crystal, symmetry, theory, result
Sm₄N₂S₃, C2/m, r²SCAN, DOS effective mass md* of the conduction band 2.0 m_0; effective density of states for electrons at T = 300 K 7.3e+19 cm^-3; energy offset of the second conduction band from the first 1.07 eV; hole effective mass 0.83 m_0; hole DOS mass mdh 1.2 m_0; 300 K effective density of valence-band states NV 3.2e+19 cm^-3
Na₂GeAs₂, Ibam, r2SCAN+rVV10, DOS effective mass md* of the conduction band 0.75 m_0; effective density of states for electrons at T = 300 K 1.6e+19 cm^-3; energy offset of the second conduction band from the first 1.44 eV; hole effective mass 1.5 m_0; hole DOS mass mdh 2.4 m_0; 300 K effective density of valence-band states NV 9.4e+19 cm^-3
C₁₅H₁₂N₂O₂S, P2₁, r2SCAN+rVV10, DOS effective mass md* of the conduction band 10 m_0; effective density of states for electrons at T = 300 K 8.3e+20 cm^-3; energy offset of the second conduction band from the first 0.00 eV; hole effective mass 47 m_0; hole DOS mass mdh 15 m_0; 300 K effective density of valence-band states NV 1.5e+21 cm^-3
ordered Rb₀.₅K₀.₅N₃, I422, r²SCAN, DOS effective mass md* of the conduction band 1.3 m_0; effective density of states for electrons at T = 300 K 3.7e+19 cm^-3; energy offset of the second conduction band from the first 0.14 eV; hole effective mass 2.2 m_0; hole DOS mass mdh 2.8 m_0; 300 K effective density of valence-band states NV 1.2e+20 cm^-3
VH₂P₃O₁₀, P2₁/c, r2SCAN+U, DOS effective mass md* of the conduction band 15 m_0; effective density of states for electrons at T = 300 K 1.5e+21 cm^-3; energy offset of the next same-spin conduction band 0.00 eV; energy offset to the CBM of the other spin channel 1.28 eV; hole effective mass 16 m_0; hole DOS mass mdh 8.3 m_0
CoIn₂IO₈, Cmmm, r²SCAN, DOS effective mass md* of the conduction band 21 m_0; effective density of states for electrons at T = 300 K 2.5e+21 cm^-3; energy offset of the next same-spin conduction band 0.17 eV; hole effective mass 2.3 m_0; hole DOS mass mdh 9.0 m_0; 300 K effective density of valence-band states NV 6.8e+20 cm^-3
AgIn₅S₈, P4̄2m, r2SCAN+rVV10, DOS effective mass md* of the conduction band 0.20 m_0; effective density of states for electrons at T = 300 K 2.3e+18 cm^-3; energy offset of the second conduction band from the first 1.39 eV; hole effective mass 1.5 m_0; hole DOS mass mdh 5.3 m_0; 300 K effective density of valence-band states NV 3e+20 cm^-3
Tm₃U₂O₁₀, C2/m, r2SCAN+U, DOS effective mass md* of the conduction band 3.4 m_0; effective density of states for electrons at T = 300 K 1.6e+20 cm^-3; energy offset of the next same-spin conduction band 0.54 eV; energy offset to the CBM of the other spin channel 0.93 eV; hole effective mass 8.7 m_0; hole DOS mass mdh 12 m_0
Ba₂CuScO₄, P4/mmm, r²SCAN, DOS effective mass md* of the conduction band 2.7 m_0; effective density of states for electrons at T = 300 K 1.1e+20 cm^-3; energy offset of the second conduction band from the first 1.28 eV; hole effective mass 4.0 m_0; hole DOS mass mdh 7.9 m_0; 300 K effective density of valence-band states NV 5.5e+20 cm^-3
LiMoSb₂O₈, Cmmm, r2SCAN+U, DOS effective mass md* of the conduction band 0.82 m_0; effective density of states for electrons at T = 300 K 1.9e+19 cm^-3; energy offset of the next same-spin conduction band 0.48 eV; hole effective mass 5.1 m_0; hole DOS mass mdh 7.1 m_0; 300 K effective density of valence-band states NV 4.7e+20 cm^-3
Cs2EuCl4, I4/mmm, r2SCAN+rVV10, DOS effective mass md* of the conduction band 0.44 m_0; effective density of states for electrons at T = 300 K 7.2e+18 cm^-3; energy offset of the next same-spin conduction band 0.00 eV; energy offset to the CBM of the other spin channel 0.05 eV; hole effective mass 20 m_0; hole DOS mass mdh 17 m_0
CsBaPuO₄, I4mm, r²SCAN, DOS effective mass md* of the conduction band 13 m_0; effective density of states for electrons at T = 300 K 1.2e+21 cm^-3; energy offset of the next same-spin conduction band 0.15 eV; hole effective mass 4.5 m_0; hole DOS mass mdh 6.6 m_0; 300 K effective density of valence-band states NV 4.3e+20 cm^-3